When Au3Cu4Pd4 in Immm is calculated with r²SCAN, the number of electrons in occupied 4d states per Pd atom is 9.5, the centre of gravity of the occupied Pd 4d states with respect to the Fermi energy is -2.42 eV, the number of electrons in occupied 3d states per Cu atom is 9.8, the centre of gravity of the occupied Cu 3d states with respect to the Fermi energy is -2.25 eV, the number of electrons in occupied 5d states per Au atom is 9.7 and the centre of gravity of the occupied Au 5d states with respect to the Fermi energy is -4.35 eV. When Ga2I6InTl3 in C2/m is calculated with r²SCAN+rVV10, the number of electrons in occupied 4s states per Ga atom is 2.0, the band center ε_4s − E_VBM of occupied Ga states is -3.90 eV, the number of electrons in occupied 4p states per Ga atom is 1.0, the number of electrons in occupied 5p states per I atom is 5.2 and the band center ε_5p − E_VBM of occupied I states is -2.45 eV. We ran r²SCAN on AgCa4 in C2/c and found that its number of electrons in occupied 4d states per Ag atom is 9.9 and its centre of gravity of the occupied Ag 4d states with respect to the Fermi energy is -5.12 eV. When Ag2Cr3SbS8 in R-3m is calculated with r²SCAN, the number of electrons in occupied 4d states per Ag atom is 9.7, the band center ε_4d − E_VBM of occupied Ag states is -3.42 eV, the number of electrons in occupied 3d states per Cr atom is 4.7, the band center ε_3d − E_VBM of occupied Cr states is -2.29 eV, the number of electrons in occupied 5s states per Sb atom is 1.5 and the band center ε_5s − E_VBM of occupied Sb states is -10.40 eV. We ran r²SCAN on Ba5Ga6O14 in Cmc2_1 and found that its number of electrons in occupied 2p states per O atom is 5.1 and its band center ε_2p − E_VBM of occupied O states is -1.63 eV. When Ag4Au3Ga2 in C2/m is calculated with r²SCAN, the number of electrons in occupied 4p states per Ga atom is 2.5 and the centre of gravity of the occupied Ga 4p states with respect to the Fermi energy is -3.93 eV. We ran r²SCAN on Ge3Ir4La2Rh in P-4m2 and found that its number of electrons in occupied 5d states per Ir atom is 8.0, its centre of gravity of the occupied Ir 5d states with respect to the Fermi energy is -3.04 eV, its number of electrons in occupied 4s states per Ge atom is 1.4, its centre of gravity of the occupied Ge 4s states with respect to the Fermi energy is -9.49 eV, its number of electrons in occupied 4p states per Ge atom is 2.8 and its centre of gravity of the occupied Ge 4p states with respect to the Fermi energy is -4.06 eV. We ran r²SCAN+rVV10 on C5H5ClN2 in P2_1/c and found that its number of electrons in occupied 2p states per C atom is 2.7, its band center ε_2p − E_VBM of occupied C states is -5.78 eV, its number of electrons in occupied 1s states per H atom is 0.6, its band center ε_1s − E_VBM of occupied H states is -7.06 eV, its number of electrons in occupied 2p states per N atom is 3.9 and its band center ε_2p − E_VBM of occupied N states is -5.01 eV. When BiBrMnSe2 in Pnma is calculated with r²SCAN+rVV10, the number of electrons in occupied 6s states per Bi atom is 1.9, the band center ε_6s − E_VBM of occupied Bi states is -10.46 eV, the number of electrons in occupied 6p states per Bi atom is 2.3, the number of electrons in occupied 3d states per Mn atom is 5.3, the band center ε_3d − E_VBM of occupied Mn states is -2.78 eV and the number of electrons in occupied 4p states per Se atom is 4.7. We ran r²SCAN on Al2Ga2In in C2/m and found that its number of electrons in occupied 4p states per Ga atom is 2.3, its centre of gravity of the occupied Ga 4p states with respect to the Fermi energy is -3.54 eV, its number of electrons in occupied 3p states per Al atom is 1.9 and its centre of gravity of the occupied Al 3p states with respect to the Fermi energy is -4.19 eV. We ran r²SCAN+U on CaCoF6Zn in P-31c and found that its number of electrons in occupied 3d states per Zn atom is 10, its band center ε_3d − E_VBM of occupied Zn states is -4.01 eV, its number of electrons in occupied 3d states per Co atom is 7.1, its band center ε_3d − E_VBM of occupied Co states is -2.03 eV, its number of electrons in occupied 2p states per F atom is 5.8 and its band center ε_2p − E_VBM of occupied F states is -3.81 eV. When half-Heusler titanium nickel tin is calculated with r²SCAN, the number of electrons in occupied 3d states per Ti atom is 2.9, the band center ε_3d − E_VBM of occupied Ti states is -1.56 eV, the number of electrons in occupied 3d states per Ni atom is 8.8, the band center ε_3d − E_VBM of occupied Ni states is -2.20 eV, the number of electrons in occupied 5s states per Sn atom is 1.4 and the band center ε_5s − E_VBM of occupied Sn states is -7.73 eV. When Mn5Fe in C2/m is calculated with r²SCAN, the number of electrons in occupied 3d states per Mn atom is 5.6, the centre of gravity of the occupied Mn 3d states with respect to the Fermi energy is -3.15 eV, the number of electrons in occupied 3d states per Fe atom is 7.0 and the centre of gravity of the occupied Fe 3d states with respect to the Fermi energy is -1.53 eV. We ran r²SCAN+rVV10 on Cl3DyNSm in C2/m and found that its number of electrons in occupied 3p states per Cl atom is 5.4 and its band center ε_3p − E_VBM of occupied Cl states is -3.48 eV. We ran r²SCAN on ThCr2Si2-type BaRh2As2 in I4/mmm and found that its number of electrons in occupied 4p states per As atom is 3.8 and its centre of gravity of the occupied As 4p states with respect to the Fermi energy is -4.22 eV. When CuLa2Ni2 in P4/mbm is calculated with r²SCAN, the number of electrons in occupied 3d states per Cu atom is 9.7 and the centre of gravity of the occupied Cu 3d states with respect to the Fermi energy is -2.69 eV. We ran r²SCAN on AgAuGaMg2 in P2_1/m and found that its number of electrons in occupied 4p states per Ga atom is 2.8 and its centre of gravity of the occupied Ga 4p states with respect to the Fermi energy is -3.49 eV. When O13Ta2Te4 in P-1 is calculated with r²SCAN, the number of electrons in occupied 2p states per O atom is 5.0 and the band center ε_2p − E_VBM of occupied O states is -2.85 eV. We ran r²SCAN+rVV10 on Cl4InK2Rb in P2/m and found that its number of electrons in occupied 4p states per Rb atom is 6.0, its band center ε_4p − E_VBM of occupied Rb states is -9.69 eV, its number of electrons in occupied 3p states per K atom is 6.0, its band center ε_3p − E_VBM of occupied K states is -12.37 eV, its number of electrons in occupied 5s states per In atom is 1.9 and its band center ε_5s − E_VBM of occupied In states is -1.95 eV. When IrN2Ti4 in Cmcm is calculated with r²SCAN, the number of electrons in occupied 3d states per Ti atom is 2.7, the centre of gravity of the occupied Ti 3d states with respect to the Fermi energy is -2.70 eV, the number of electrons in occupied 5d states per Ir atom is 7.9, the centre of gravity of the occupied Ir 5d states with respect to the Fermi energy is -3.57 eV, the number of electrons in occupied 2p states per N atom is 4.2 and the centre of gravity of the occupied N 2p states with respect to the Fermi energy is -5.20 eV. When HfMoTa in Imma is calculated with r²SCAN, the number of electrons in occupied 5d states per Hf atom is 2.9, the centre of gravity of the occupied Hf 5d states with respect to the Fermi energy is -1.27 eV, the number of electrons in occupied 5d states per Ta atom is 4.0, the centre of gravity of the occupied Ta 5d states with respect to the Fermi energy is -1.69 eV, the number of electrons in occupied 4d states per Mo atom is 5.4 and the centre of gravity of the occupied Mo 4d states with respect to the Fermi energy is -1.86 eV. When PSbSc2 in R-3m is calculated with r²SCAN, the number of electrons in occupied 3p states per P atom is 4.1 and the centre of gravity of the occupied P 3p states with respect to the Fermi energy is -3.00 eV. When Cs2P2Ti in Ibam is calculated with r²SCAN+rVV10, the number of electrons in occupied 5p states per Cs atom is 5.9, the band center ε_5p − E_VBM of occupied Cs states is -9.58 eV, the number of electrons in occupied 3d states per Ti atom is 2.7, the band center ε_3d − E_VBM of occupied Ti states is -1.95 eV, the number of electrons in occupied 3p states per P atom is 4.3 and the band center ε_3p − E_VBM of occupied P states is -1.84 eV. When In4Ir4Sr3 in I-43m is calculated with r²SCAN, the number of electrons in occupied 5d states per Ir atom is 8.2, the centre of gravity of the occupied Ir 5d states with respect to the Fermi energy is -2.49 eV, the number of electrons in occupied 5s states per In atom is 1.4, the centre of gravity of the occupied In 5s states with respect to the Fermi energy is -5.78 eV, the number of electrons in occupied 5p states per In atom is 2.4 and the centre of gravity of the occupied In 5p states with respect to the Fermi energy is -2.44 eV.